First-principles data

TASK predicts that triclinic Al3Ga3InSb7 (P1) has a calculated widest band gap in the vicinity of the Fermi level of 1.335 eV and a calculated gap between the highest occupied and lowest unoccupied levels of 1.335 eV.

HSE gives a Sb dopant on a Te site (SbTe) in tetragonal Zn3BeTe4 (I-42m) (1 in 16) a calculated widest band gap in the vicinity of the Fermi level of 2.303 eV and a calculated gap between the highest occupied and lowest unoccupied levels of 0.000 eV.